r2SCAN with spin–orbit coupling run on hafnium zirconium nickel antimonide HfZr2Ni4Sb4 [#121], hole carriers (remark: The undoped crystal's own electrons and holes change the coefficient by 10 μV/K or more up to 10¹⁸ per cm³ at 600 K and up to 10¹⁹ at 900 K, and the second set's often at heavier doping and lower temperature too. Those values, of which some even have their sign reversed, hang on the gap, and on giving electrons and holes the same relaxation time. HSE06 gives these bands a gap of 0.82 eV) finished: maximum power factor divided by relaxation time at room temperature = 23 ×10¹⁰ W/(m K² s), maximum power factor divided by relaxation time at 600 K = 49 ×10¹⁰ W/(m K² s), maximum power factor divided by relaxation time at 900 K = 58 ×10¹⁰ W/(m K² s)
r2SCAN run on mercury zinc palladium telluride HgZn17PdTe18 [#31], (010) surface finished: γ_surf = 0.2 J/m2